DFT results

r²SCAN+rVV10 gives Cs$_2$Au (space group I4/mmm) a net magnetic moment of 0.00 μB/formula unit. rev-vdW-DF2+SOC predicts that ZrAl$_2$Mn$_3$ (space group P4/mmm) (remark: doubtful: the result may owe much to the strain of another method's geometry; another spin order may be lower) has a net magnetic moment of 7.65 μB/formula unit. HSE06 gives CoS$_2$O$_6$F$_2$ (space group P-3) a net magnetic moment of 3.00 μB/formula unit. r²SCAN gives Tl$_2$F$_5$ (space group C2/c) a net magnetic moment of 0.00 μB/formula unit. r²SCAN+U predicts that NbV2O6 (space group P21) (remark: the magnetic order is undecided) has a net magnetic moment of 0.00 μB/formula unit. r²SCAN gives La$_2$Pd$_3$Pb$_5$ (space group Cmc2$_1$) a net magnetic moment of 0.00 μB/formula unit. GGA-PBEsol predicts that RuCrN$_2$ (space group P3m1) (remark: another spin order may be lower) has a net magnetic moment of 2.18 μB/formula unit. HSE06 gives Ba$_2$B$_3$S$_6$F (space group P-6) a net magnetic moment of 0.00 μB/formula unit. GGA-PBEsol predicts that Y4InN5 (space group I4/m) has a net magnetic moment of 0.00 μB/formula unit. PBEsol+SOC gives MnFe$_5$PtPd (space group Amm2) (remark: another spin order may be lower) a net magnetic moment of 17.46 μB/formula unit. r²SCAN+rVV10 predicts that ScCl2 (space group P-3m1) has a net magnetic moment of 0.00 μB/formula unit. r²SCAN gives Rb$_2$NaPdF$_6$ (space group I4/mmm) (remark: the magnetic order is undecided) a net magnetic moment of 0.00 μB/formula unit. r²SCAN gives chalcopyrite CdGeP2 (space group I-42d) a net magnetic moment of 0.00 μB/formula unit. r²SCAN+U gives Li$_9$Co$_7$O$_{16}$ (space group P-1) a net magnetic moment of 0.00 μB/formula unit. r²SCAN gives KNa$_3$HgO$_3$ (space group P4/nmm) a net magnetic moment of 0.00 μB/formula unit. r²SCAN+U gives MnB$_2$O$_4$ (space group I-4) a net magnetic moment of 0.00 μB/formula unit.